Calculated properties

## GaAl₂PAs₂ (Cm, monoclinic)
PBE results
unit cell volume (12 atoms): 273.4 Å³
volume per atom: 22.78 Å³

## Cu₄In (Imma, orthorhombic)
r²SCAN results
cell volume V: 268.8 Å³
number of formula units Z: 4

## Ba₂Al₃NiGe₄ (C222, orthorhombic)
PBEsol results
cell volume: 424.2 Å³
number of formula units Z: 2
volume per atom: 21.21 Å³

## Cu₄S₃Se (P4̄m2, tetragonal)
PBEsol results
volume of the unit cell: 140.3 Å³
number of formula units Z: 1

## Li₃₂Ta₃₁NbO₆₄ (P6̄m2, hexagonal)
r²SCAN results
volume of the unit cell (128 atoms): 1213 Å³

## PbTi2NbO6 (P4/mmm)
r²SCAN results
cell volume V (10 atoms): 117.2 Å³

## AgCu₂Sn (F4̄3m, cubic)
PBEsol results
cell volume: 248.2 Å³
number of formula units Z: 4
volume per atom: 15.51 Å³

## Mg₃Ag₂Ga₄Al₂ (P3̄m1, trigonal)
PBEsol results
cell volume V: 204.2 Å³
number of atoms in the cell: 11
volume per atom: 18.56 Å³

## B2 cobalt monoaluminide
PBE results
volume of the unit cell (2 atoms): 23.18 Å³
volume per atom: 11.59 Å³

## Ca3Al2As4 (C2/c)
r2SCAN+rVV10 results
unit cell volume (Z = 4): 859.0 Å³

## FeRh₆Ga (C2/m, monoclinic)
r²SCAN results
unit cell volume (Z = 2): 217.8 Å³

## LaRu₄Sb₁₂ (Im3̄, cubic)
r²SCAN results
unit cell volume (Z = 2): 813.5 Å³
volume per atom: 23.93 Å³

## zinc-blende indium monoantimonide (F4̄3m, cubic)
PBEsol+D3 results
unit cell volume: 275.9 Å³
number of atoms in the cell: 8
volume per atom: 34.49 Å³

## Ti₂VMo₂ (I4/mmm, tetragonal)
r²SCAN results
unit cell volume: 156.1 Å³
number of formula units Z: 2
volume per atom: 15.61 Å³

## K7Sc2In7O16 (R3m)
r²SCAN results
volume of the unit cell (hexagonal axes): 1397 Å³
number of atoms in the cell: 96
volume per atom: 14.55 Å³

## Lu₄NiGa₁₂ (Im3̄m, cubic)
r²SCAN results
unit cell volume (34 atoms): 590.9 Å³
volume per atom: 17.38 Å³